Simulation summary

According to HSE06 hybrid DFT, hexagonal SrAl2O4 [P6322, No. 182] has a softest optical mode frequency at q = 0 (negative if unstable) of -110.7 1/cm.

According to r2SCAN meta-GGA, ordered MgGa3.75Al0.25 [P4/mmm, No. 123] has a R at λ = 450 nm of 89 %, a R at λ = 550 nm of 89 %, a R at λ = 633 nm of 90 % and a R at λ = 650 nm of 90 %.

According to r2SCAN+rVV10, SrYAgTe2S [Cmcm] has a shear modulus G of 28.9 GPa, a Young's modulus (Y) of 72.6 GPa, a Poisson ratio of 0.26, a ρ_calc of 5.75 g/cm³, a hydrostatic bulk modulus of 49.3 GPa and an elastic anisotropy (universal index) of 0.09.

According to r2SCAN meta-GGA, Na3Ba2NpO6 [C2/m, No. 12] has a formation energy per atom of -2.58 eV per atom.

According to r2SCAN meta-GGA, Ca2MgRh2In3 [Cm, No. 8] has a width of the hyperbolic region of 0.00 eV and an average interband dielectric loss factor ε″ over the 800–2500 nm band of 36.

According to r2SCAN meta-GGA, Ba8IrAgAu2 [P2/m] has a formation energy per atom of -0.40 eV per atom.

According to r2SCAN+U, ordered W0.5Mo0.5O2 [Cmmm, No. 65] (temperature: 300 K) has an a-axis phonon thermal conductivity κ_ph of 26 W/(m K), a b-axis lattice thermal conductivity of 27 W/(m K) and a lattice part of the thermal conductivity along c of 66 W/(m K).

According to r2SCAN meta-GGA, the (021) surface of Rb4Hf4Ge3O16 [Pba2] (remark: perhaps lowered by a distortion) has a surface energy γ of 0.83 J m-2.